Calculated properties

r2SCAN+rVV10 predicts that NbCoTe2 (Cmce, #64) has a layer spacing in the crystal of 7.34 Å and a shortest contact between layers of 3.90 Å.